LiCuIn2Te4 (I-42m) was studied in PBE0-1/3, where its calculated band gap equals 2.38 eV.
HfSn3O8 (C2/m, #12) was studied in revTPSS, where its calculated band gap equals 2.13 eV.
Within HSE06+D3, CH4N2Se (Pmc21) (+1.8% shear strain between [100] and [001]) is found to have a calculated band gap of 4.03 eV.
Experimentally, Ag2CrO4 (Pnma) has a band gap of 1.8 eV. Within HSE06, orthorhombic Ag2CrO4 is found to have a calculated band gap of 2.48 eV.
Within HSE06, Tl2PtBr4Cl2 (C2/m, #12) is found to have a calculated band gap of 2.00 eV.
BaAuSi (P63/mmc) was studied in HSE12s+SOC, where its calculated band gap equals 0.00 eV.
Within HISS+SOC, RbC2O2 (C2/m, #12) is found to have a calculated band gap of 4.68 eV.
K3TmSb2 (Ibam) was studied in HSE06 (remark: 4f levels left out), where its calculated band gap equals 1.66 eV.
Within r2SCAN, Sc8AsP3Te3 (R-3m, #166) is found to have a calculated band gap of 0.00 eV.
Within r2SCAN, Pt2CoAl (I4/mmm, #139) is found to have a calculated band gap of 0.00 eV.
FeRhO2(OH)2 (R3m, #160) was studied in HSE06, where its calculated band gap equals 2.44 eV.
AlBNP (P3m1, #156) was studied in HSE12s, where its calculated band gap equals 2.08 eV.
Within r2SCAN+rVV10, C16H8Br2O4 (C2/c) is found to have a calculated band gap of 3.54 eV.
CdZn2O3 (Cmc21, #36) was studied in r2SCAN+rVV10, where its calculated band gap equals 0.60 eV.
Within r2SCAN+D3(BJ), ordered In0.5Ga0.5Se0.5Te0.5 (P3m1, #156) (-1% biaxial strain parallel to (0001)) is found to have a calculated band gap of 0.67 eV.
Within HSE06, Pb3MnBr6Cl2 (C2/m, #12) is found to have a calculated band gap of 3.67 eV.
Within HSE06, Ba3ScP3 (P21/c, #14) is found to have a calculated band gap of 1.99 eV.
CaRuCdH6 (Cm, #8) (lattice parameters set to BaRuCdH6 values) was studied in HSE06, where its calculated band gap equals 2.62 eV.
Within r2SCAN+U, Ag2UBr6 (R-3, #148) is found to have a calculated band gap of 1.49 eV.
Hf2BSe (P63/mmc) (on the lattice of Hf2CSe) was studied in HSE06, where its calculated band gap equals 0.00 eV.
ordered CdAlSbTe0.875Se0.125 (P1, #1) was studied in HSEsol, where its calculated band gap equals 1.79 eV.
Within HSEsol, Mn3Al2Si (Cmmm, #65) (lattice parameters set to Mn3Al2Ge values) is found to have a calculated band gap of 0.00 eV.
Within HSE06, Tl2Ti4O9 (C2/m, #12) is found to have a calculated band gap of 3.95 eV.
Within BEEF-vdW, Ba2AgAs (Fm-3m, #225) is found to have a calculated band gap of 0.30 eV.